First-principles data

Task: estimate the HSE06+D3(BJ) result for Se1 Ta1 Ti1 in #129.
Answer: cell volume V 101.4 Å³, number of atoms in the cell 6 and volume per atom 16.89 Å³

Task: estimate the r²SCAN result for pyrite-type rhodium diselenide.
Answer: volume of the conventional unit cell 221.3 Å³, number of atoms in the cell 12 and volume per atom 18.44 Å³

Task: estimate the r²SCAN result for In1 Pd6 Zr1 in #123.
Answer: unit-cell volume (Z = 1) 128.0 Å³

Q: What does r²SCAN give for C1 K1 O7 P1 Sn1 in #4?
A: The volume of the unit cell (Z = 2) is 311.7 Å³.